Calculated properties

We ran DFT (r2SCAN) on Li5IrZn2 (space group Pbam) and found that its volume of the unit cell is 231.4 Å³ and its number of formula units Z is 2.
We ran DFT (r2SCAN) on Y2AlCo2Ir (space group C2/m) and found that its conventional cell volume is 197.8 Å³ and its number of formula units Z is 2.